Calculated properties

HSE06 hybrid DFT gives Ta2Se8I (space group I422) a calculated bandgap of 0.00 eV. When it is measured, the band gap is 0.26 eV (Peierls (CDW) gap 2Δ, below the Peierls transition, resistivity).
r2SCAN meta-GGA gives W6Fe7 (space group R-3m) a rigidity modulus of 112 GPa and a Young's modulus of 286 GPa.
r2SCAN with HSE06 band edges predicts that Au on a diamond(001) substrate (remark: this method failed its lab check) has an Ec − EF at the interface of 4.08 eV and an EF − Ev at the interface of 1.22 eV. Measurements on Au on C (diamond) find a Schottky barrier for holes of 1.35 eV (300 K, C-V).
BEEF-vdW gives MgSiPAs (space group I2_12_12_1) an electron band mass of 0.36 m_e.
r2SCAN meta-GGA gives Ca3Ni4Ga2 (space group C2/m) an EFG Vzz (Ga) of 10.5 ×10²¹ V/m², a ηQ(Ga) of 0.27, a modulus of the gallium nuclear quadrupole coupling e²Qq/h of 43.3 MHz and a highest zero-field quadrupole resonance frequency of the Ga nuclei of 21.9 MHz.
r2SCAN meta-GGA predicts that the (11-2) facet of yavapaiite-type BaHf(PO4)2 (O termination above O, O and PO, from the bulk band edges) has a VBM depth below vacuum of 7.89 eV.
SevenNet-l3i5 (machine-learned potential) gives Mg2Zr2AgPdIn2 (space group P-4m2) a formation energy of -0.28 eV/atom.
HSE06 with spin–orbit coupling gives Bi3SbSe6 (space group P2_1/m) a σ/τ at zero doping and T = 600 K of 0.0022 ×10¹⁸ per Ω m s and a σ/τ at zero doping and T = 900 K of 0.055 ×10¹⁸ per Ω m s.
r2SCAN meta-GGA gives crystalline AlRe deposited on HfO2 (remark: a learned potential made the glass; this method failed its lab check) an effective work function of 4.044 eV.
r2SCAN+rVV10 with dielectric-dependent hybrid r2SCAN band edges predicts that cubic ScN(100) grown on hexagonal GaN(10-10) (remark: this method missed its lab check) has a band offset VBM(ScN) − VBM(GaN) of 1.60 eV and a band offset CBM(ScN) − CBM(GaN) of -1.19 eV.
r2SCAN, from the Fermi surface gives TiRu6P4 (space group P-6m2) a direction-averaged plasma frequency of 2.72 eV.
r2SCAN meta-GGA gives the (11-20) surface of TiCoAl2 (space group R3m) (5.7 Å film) a density of states within about 0.2 eV of the Fermi energy of 0.887 states/eV per atom.
r2SCAN meta-GGA predicts that CsNa2Bi (space group Pmmn) (P = 6 GPa) (remark: doubtful: the result may have an error that comes from the set-up or the analysis; without LO-TO splitting) has an ω_max(Γ) of 162 cm-1.
DD-RSH-CAM predicts that a Cu vacancy in wurtzstannite Cu2ZnSnS4 has a charge-state transition level (0/-1) referenced to the VBM of 0.07 eV and a charge-state transition level (0/-1) under the CBM of 1.61 eV.
r2SCAN+rVV10 with HSE06 band edges gives the Au(111)/wolframite-type ZnWO4(010) interface an Ec − EF at the interface of 1.45 eV.
r2SCAN+rVV10 gives CsSbO3 (space group R-3) a ρ of 5.43 g cm⁻³, a formation energy with respect to competing phases of 0 meV per atom and an E_coh of 4.19 eV/atom.
HSE06 hybrid DFT predicts that Fe3NiRh2 (space group Cmmm) has a calculated bandgap of 0.00 eV.
HSE06 with spin–orbit coupling predicts that mobile electrons in ZnInGaTe2Se2 (space group P1) has a maximum PF/τ at 300 K with a Seebeck coefficient of at least 100 μV/K in magnitude of 1.6 ×10¹⁰ W/(m K² s), a maximum PF/τ at 600 K with a Seebeck coefficient of at least 100 μV/K in magnitude of 13 ×10¹⁰ W/(m K² s) and a maximum PF/τ at 900 K with a Seebeck coefficient of at least 100 μV/K in magnitude of 30 ×10¹⁰ W/(m K² s).
BEEF-vdW gives Fe4GaZn (space group P-1) a density of states within about 0.4 eV of the Fermi energy of 0.477 states/eV per atom, a spin polarisation of the electronic states near the Fermi level of -0.41 % and a maximum local spin moment of 2.318 Bohr magnetons.
r2SCAN meta-GGA predicts that BeSnN2 (space group Pna21) has an EFG Vzz (Be) of 0.11 ×10²¹ V/m², a ηQ(Be) of 0.96, a modulus of the beryllium nuclear quadrupole coupling e²Qq/h of 0.140 MHz, a highest zero-field quadrupole resonance frequency of the Be nuclei of 0.080 MHz, an EFG Vzz (Sn) of -4.80 ×10²¹ V/m² and a ηQ(Sn) of 0.47.
r2SCAN meta-GGA predicts that Li2V3AlC28S8 (space group R-3) has a mean atomic volume of 12.2 A^3/atom.
r2SCAN+U gives CuMgO2 (space group Cmme) a compression modulus of 165 GPa.
r2SCAN meta-GGA predicts that Y9Al3O2 (space group P-3m1) has a plasma frequency of 2.50 eV, an rms electron group velocity at EF of 3.00 ×10⁵ m/s, a ρλ of 25.3 ×10⁻¹⁶ Ω m², a minimum unscreened plasma frequency of 2.17 eV, a ħω_p (max) of 2.66 eV and a best-axis ρλ of 22.1 ×10⁻¹⁶ Ω m².
r2SCAN meta-GGA gives tungsten bronze K2LaTa5O15 an energy above the hull (EAH) of 0.0 meV per atom, an E_coh of 7.00 eV/atom, a ρ of 7.26 g cm⁻³ and an energy of formation including the spin-orbit interaction of -3.172 eV/atom.